Simulation summary

LiHf36Sn18P17 (P-3m1)
functional: DFT-r2SCAN
net moment: 0.00 μB/formula unit

ReFeCoGe (F-43m)
functional: r2SCAN+rVV10
remark: another spin order may be lower
net magnetic moment: 3.91 μB per formula unit

BiHgOBr2 (C2/m)
functional: r2SCAN+rVV10
magnetic moment per formula unit: 0.00 μB

MnCr2Te4 (C2/m)
functional: DFT-PBEsol
net magnetic moment per formula unit: 1.56 μB

Gd3Ga5O12 (Ia-3d)
functional: r2SCANh
remark: in its own antiferromagnetic order
total spin moment: 0.00 μB per formula unit

DyAlO3 (dysprosium aluminate) (Pnma)
functional: DFT-r2SCAN
remark: 4f moments left out
total magnetic moment per formula unit: 0.00 μB

CeSb (cerium antimonide) (Fm-3m)
functional: DFT-r2SCAN
remark: the magnetic order is undecided
magnetic moment: 0.00 μB/formula unit

BaNd2CoO5 (Immm)
functional: PBEsol+SOC
remark: other calculations of this phase find no net moment
magnetic moment: 7.82 μB/formula unit

IrAsSe (P213)
functional: DFT-PBE
total magnetic moment: 0.00 μB per formula unit

Rb2Hg3Cl4 (I4/mmm)
functional: DFT-r2SCAN
total spin moment: 0.00 μB/formula unit

NiOsTaTe2 (P21)
functional: r2SCAN+rVV10
magnetic moment per formula unit: 0.00 μB

Cs2AgFeCl6 (cesium silver iron chloride) (Fm-3m)
functional: AM05
remark: not the ground state; doubtful: the smearing may have much effect on the result
net moment per formula unit: 4.88 μB

BaB2S2O10 (P3221)
functional: DFT-r2SCAN
net moment: 0.00 μB per formula unit

MnFePdNi (Pmm2)
functional: DFT-PBEsol
remark: another spin order may be lower
magnetic moment: 7.20 μB per formula unit

Hf3Au5 (P4/mmm)
functional: DFT-r2SCAN
magnetic moment: 0.3 μB/formula unit

NaZn2Ta2F15 (P2/c)
functional: DFT-r2SCAN
magnetic moment: 0.00 μB per formula unit

MgCd2S3 (Cmc21)
functional: DFT-r2SCAN
magnetic moment: 0.00 μB per formula unit

SrLa3MgAlO8 (Amm2)
functional: DFT-HSE06
magnetic moment: 0.00 μB/formula unit

ThNCl (P4/nmm)
functional: DFT-r2SCAN
total magnetic moment: 0.00 μB/formula unit

NaLiPdTe2 (Cmc21)
functional: DFT-r2SCAN
net moment per formula unit: 0.00 μB

CaVMnP2 (I-4m2)
functional: DFT-r2SCAN
remark: doubtful
total magnetic moment per formula unit: 1.95 μB

Ba2UCoO6 (Fm-3m)
functional: PBEsol+U
remark: other calculations of this phase find no net moment
magnetic moment per formula unit: 3.00 μB

K2FeSe2 (Ibam)
functional: r2SCANh
remark: other calculations of this phase find no net moment
net moment per formula unit: 4.0 μB

Mn2GeWO6 (P-1)
functional: r2SCAN+U
net moment per formula unit: 0.00 μB

Nb2SiS (Pmm2)
functional: DFT-r2SCAN
total magnetic moment: 0.00 μB/formula unit

Ti6CoCu (I4/mmm)
functional: DFT-r2SCAN
magnetic moment: 0.00 μB/formula unit

Ba2OsBiO6 (R-3)
functional: DFT (LDA)
remark: not the ground state
magnetic moment per formula unit: 3.0 μB

Pd2Ni (P-1)
functional: EV93
remark: another spin order may be lower
magnetic moment: 1.43 μB per formula unit

epsilon-tetramanganese nitride
functional: HSE03
magnetic moment: 15.42 μB/formula unit

SrSc7Hf16N16 (Fmmm)
functional: DFT-r2SCAN
total magnetic moment per formula unit: 0.00 μB

Mn2V2O7 (manganese pyrovanadate) (P21/c)
functional: r2SCAN+U
net moment per formula unit: 0.00 μB

GdAgIn (P-62m)
functional: PBEsol+SOC
net magnetic moment: 7.12 μB/formula unit